Calculated properties

With DFT (r2SCAN), we obtain for RhPdGaAl [P4mm] a DOS at the Fermi level of 0.32 per eV per atom. Calculations on the (11-20) surface of NiCu<sub>2</sub>Al [R3m] (7.9-Å-thick slab) with N12 (remark: doubtful: it includes the strain energy of another functional's geometry) yield a surface energy per unit area of 1.70 J/m^2. With r²SCAN+rVV10 with HSE06 band edges, we obtain for the point defect Te<sub>i</sub> in BaAl<sub>2</sub>Te<sub>4</sub> [P4/nbm] a no-phonon line energy for hole trapping by the defect in charge state +1 of 1.22 eV, a structural relaxation energy after a defect of charge +1 captures a hole of 0.48 eV, a mean phonon energy of the q → q + 1 hole-capture transition with q = +1 of 17 meV, a Huang–Rhys factor (lower bound) for hole capture in the +1 charge state of 28.1, a crossing-point barrier for nonradiative multiphonon hole capture by the center in charge state +1 of 0.28 eV and an emission maximum assuming radiative hole capture by a center of charge +1 of 0.74 eV. Calculations on MgPtZn [P-6m2] with DFT (r2SCAN) yield a Pt 5d orbital occupancy per atom of 9.4, a centre of gravity of the occupied Pt 5d states with respect to the Fermi energy of -3.39 eV, a Zn 3d orbital occupancy per atom of 10 and a centre of gravity of the occupied Zn 3d states with respect to the Fermi energy of -7.50 eV. With DFT (r2SCAN), we obtain for SrVO<sub>3</sub>/4H-SiC(000-1) an interfacial energy per unit area (γ<sub>int</sub>) of -2.28 J/m^2. Calculations on C11H12O6 [P-1] with hybrid DFT (HSE06) yield a theoretical min. direct gap of 4.08 eV and a theoretical band-gap energy (incl. SOC) of 4.03 eV. Calculations on Ga<sub>2</sub>AlAsTe<sub>3</sub> [Cm] (for T = 300 K) with r²SCAN+rVV10 yield a v<sub>median</sub> of heat carriers along the axis of largest κ of 1.4 km/s and a κ-weighted median phonon lifetime for transport along the most conductive direction of 20 ps. Calculations on YPSe<sub>4</sub> [P-1] with vdW-DF-cx yield a formation energy from the elements of -0.83 eV/atom. With DFT (LDA), we obtain for Si substituting for Al (site 1 of 4) in Ga4Al4N7P [Pm] (1 in 8) a theoretical E<sub>gap</sub> (HOMO-LUMO) of 0.000 eV. Calculations on the P<sub>Si</sub>–S<sub>O</sub> pair in alpha-quartz silicon(IV) oxide [P3<sub>2</sub>21] with hybrid DFT (HSE06) yield an ε(2+/+) − E<sub>v</sub> of 0.06 eV. Calculations on Zr<sub>3</sub>ReAl<sub>3</sub>Si<sub>2</sub> [P-62m] (+3% uniaxial deformation along [0001]) with hybrid DFT (HSE06) yield an atomic volume of 17.4 Å3/atom. Calculations on α-sodium manganese(III) oxide [C2/m] with r²SCAN+U yield a G of 70.1 GPa, a tensile modulus of 172 GPa, a ν of 0.23, a density of 4.23 g/cm^3, a hydrostatic bulk modulus of 95.9 GPa and a universal elastic anisotropy (A<sub>U</sub>) of 0.82. When NaMnO2 (β, Pmmn) is measured, the density is 4.2 g/cm³. Calculations on BiGaO<sub>3</sub> [Cm] with DFT (r2SCAN) (remark: without LO-TO splitting) yield a highest-frequency Γ mode without LO–TO splitting of 650 cm⁻¹. Calculations on the (0001) surface of SrBi2Se4 [R-3m] (ending in Se over Bi, from the bulk band edges) with r²SCAN+rVV10 yield a surface electron affinity of 4.96 eV. Calculations on C<sub>18</sub>H<sub>18</sub>Bi<sub>2</sub>Br<sub>6</sub>S<sub>4</sub> [P-1] with r²SCAN+rVV10 yield an elastic constant C<sub>11</sub> of 24.7 GPa, an elastic constant C<sub>12</sub> of 7.6 GPa, an elastic constant C<sub>13</sub> of 11.2 GPa, an elastic constant C<sub>22</sub> of 15.2 GPa, an elastic constant C<sub>23</sub> of 9.5 GPa and an elastic constant C<sub>33</sub> of 21.7 GPa. Calculations on wurtzite cadmium(II) telluride [P6<sub>3</sub>mc] with r²SCAN+rVV10 yield a per-axis rms displacement of Cd atoms from equilibrium at 0 K of 0.049 Å and a per-axis rms displacement of Te atoms from equilibrium at 0 K of 0.043 Å. With r²SCAN+D4, we obtain for Cd<sub>2</sub>Hg<sub>4</sub>SeS<sub>5</sub> [Cm] a harmonic mean of the directional hole effective masses of 0.141 m₀ and a ΔH<sub>mix</sub> relative to CdHg<sub>2</sub>S<sub>3</sub> (Cmc21) and CdHg<sub>2</sub>Se<sub>3</sub> (Cmc21) of 3.977 meV/atom. With DFT (r2SCAN), we obtain for Ba2Ag4CuGe3 [P-4m2] a density of 7.230 g/cm^3, an average nearest-neighbor distance of 2.823 Å, a cell length a of 4.623 Å, a cell parameter along the c axis of 10.61 Å and a first-shell ⟨d⟩ at the Ag site of 2.661 Å. With HSE06 with spin–orbit coupling, we obtain for Ba<sub>2</sub>InAsS<sub>5</sub> [Cmc2<sub>1</sub>] a thermopower S (undoped, a direction, 900 K) of -415 μV/K, a Seebeck coefficient S<sub>b</sub> of the undoped material at 900 K of -916 μV/K and a Seebeck coefficient S<sub>c</sub> of the undoped material at 900 K of 1003 μV/K. With r²SCAN+DMFT at 600 K with a fixed double counting, we obtain for VCrRh2 [I4/mmm] (double counting: fixed, bands: r2scan, kelvin: 600) a smaller of the magnetic-ion shares of the valence and conduction band edge states in DMFT, taken as 0 when no gap exists or a wide band sets it of 0.00 %. With r²SCAN+rVV10 with HSE06 band edges, we obtain for a monoclinic Ta<sub>2</sub>Se<sub>3</sub>(10-1) contact to HfO<sub>2</sub>(100) (Pca2<sub>1</sub>) (remark: this method failed a lab check: a barrier's change between two metals on one substrate) an n-type Schottky barrier of 2.35 eV and a p-type Schottky barrier of 3.69 eV. With DFT (r2SCAN), we obtain for LaNi<sub>6</sub>In<sub>6</sub> [Immm] a mean La Bader volume of 20.6 Å3, a mean Ni Bader volume of 14.4 Å3 and a mean In Bader volume of 18.8 Å3. Calculations on Mn<sub>3</sub>Pt [Pm-3m] (biaxially strained by +3% in the (110) plane) with MVS yield a magnetization M of 2.83 μB per atom. With WC, we obtain for Co4Pd5PtNi2 [P1] (P1 order with 40% unlike pairs) an average DOS within approximately ±0.4 eV of the Fermi level of 1.213 states/eV per atom, a spin polarization near E<sub>F</sub> of -66.79 % and a maximum site-projected spin moment of 1.946 μB. With DFT (r2SCAN), we obtain for CrPt<sub>8</sub> [I4/mmm] an electric field gradient V<sub>zz</sub> at Cr of -0.43 ×10²¹ V/m², a η of the EFG at Cr of 0.00, a modulus of the chromium nuclear quadrupole coupling e²Qq/h of 1.56 MHz and a highest Cr NQR frequency of 0.781 MHz. Calculations on Ti6NiPd [P4mm] with DFT (r2SCAN) yield a G of 47 GPa and a tensile modulus of 127 GPa. Calculations on a neutral Zn vacancy in B2 ScZn [Pm-3m] (Zn-rich) with DFT (r2SCAN) yield an E<sub>f</sub> of 1.75 eV. Calculations on Sn2I3Cl [C2/m] with r²SCAN+rVV10 yield a ΔE<sub>hull</sub> of 32 meV/atom, a crystal binding energy relative to isolated atoms of 2.77 eV/atom, a density of 4.94 g/cm^3 and a formation energy per atom including spin-orbit coupling of -0.656 eV/atom. Calculations on ordered PbZr<sub>0.75</sub>Ti<sub>0.25</sub>O<sub>3</sub> [Cm] with DFT (r2SCAN) yield a nearest-neighbour bond length d(Ti–O) of 1.81 Å, a nearest-neighbour bond length d(Zr–O) of 2.02 Å and a nearest-neighbour bond length d(Pb–O) of 2.38 Å. Calculations on the point defect Ni<sub>Cu</sub> in Li<sub>4</sub>Cu<sub>6</sub>Mg<sub>2</sub>As<sub>4</sub>S<sub>13</sub> [I-42m] with the study of a defect (r²SCAN, along one configuration coordinate) yield a room-temperature spectral width of the acceptor emission of 0.34 eV and a Huang–Rhys parameter S of the defect center of 17.6. Calculations on the point defect V<sub>O</sub> in BaMgO<sub>2</sub> [Cmcm] (on the 4a site, fractional coordinates 0, 0, 0) with r²SCAN with HSE06 band edges (remark: further charges may be stable) yield a no-phonon line energy for hole trapping by the defect in charge state +1 of 2.38 eV, a structural relaxation energy after a defect of charge +1 captures a hole of 1.01 eV, a mean phonon energy of the q → q + 1 hole-capture transition with q = +1 of 43 meV, a Huang–Rhys factor (lower bound) for hole capture in the +1 charge state of 23.4, a crossing-point barrier for nonradiative multiphonon hole capture by the center in charge state +1 of 0.46 eV and an emission maximum assuming radiative hole capture by a center of charge +1 of 1.36 eV. With DFT (r2SCAN), we obtain for TlHfO(AsO<sub>4</sub>) [Pna2<sub>1</sub>] a theoretical band gap E<sub>g</sub> of 4.29 eV.